Simulation summary

[PBE+D3(BJ)] CuSnO2 (space group P4mm): volume of the unit cell = 61.34 Å³, number of formula units Z = 1
[SevenNet-0 (machine-learned potential)] Cs4SnPb3F12 (space group Im-3m): volume of the unit cell = 928.8 Å³, number of atoms in the cell = 40
[PBEsol] Ba2CdBi2 (space group Cmc21): volume of the unit cell = 768.4 Å³, number of atoms in the cell = 20, volume per atom = 38.42 Å³
[r2SCAN] CaMg12 (space group I4/mmm): volume of the unit cell = 632.6 Å³, number of atoms in the cell = 26, volume per atom = 24.33 Å³
[LDA] Cs2Al2Br3F3 (space group R3m): volume of the unit cell (hexagonal axes, Z = 3) = 734.0 Å³
[r2SCAN] ZnSb2O6 (space group P-31m): volume of the unit cell (9 atoms) = 104.7 Å³
[PBEsol] Be2Zn2TeSe3 (space group Pm): volume of the unit cell = 166.2 Å³, number of atoms in the cell = 8
[r2SCAN] TlPd(SO4)2 (space group P-1): volume of the unit cell (12 atoms) = 168.8 Å³
[HISS] Hg2OS (space group Cm): volume of the unit cell = 331.8 Å³, number of atoms in the cell = 16, volume per atom = 20.74 Å³
[MACE-MPA-0+D3(BJ) (machine-learned potential)] Cd2GeSiN4 (space group I-4): volume of the unit cell = 199.8 Å³, number of formula units Z = 2, volume per atom = 12.49 Å³
[r2SCAN] TiW3N4 (space group Imm2): volume of the unit cell (16 atoms) = 159.8 Å³
[LDA] CdAl2S4 (space group P-42m): volume of the unit cell = 148.6 Å³, number of formula units Z = 1, volume per atom = 21.23 Å³